Computed values

crystal, space group, functional, formation energy from the elements [eV atom⁻¹]
Ca2Rh3Al, "R-3m, no. 166", r²SCAN, -0.7